Simulation summary

Task: estimate the DFT-HSE06 result for tetragonal Ga2ZnCoLa (I-4m2) (remark: another spin order may be lower).
Answer: magnetic moment 1.78 μB per formula unit

Task: estimate the DFT-r2SCAN result for monoclinic TiCe8S17 (C2/m).
Answer: magnetic moment 0.00 μB per formula unit